Computed values

1. GeC (P-3): r2SCAN+rVV10 (remark: the magnetic order is undecided) magnetic moment per atom 0.03 Bohr magnetons per atom
2. Cs₃AgAl₄O₈ (cesium silver aluminum oxide) (P1̄): r2SCAN magnetic moment per atom 0.00 Bohr magnetons per atom
3. Ag₇Ga₈MoTe₄S₁₂ (P1): r2SCAN magnetic moment per atom 0.00 Bohr magnetons per atom
4. high-temperature germanium(IV) selenide: r2SCAN+D4 magnetic moment per atom 0.00 Bohr magnetons per atom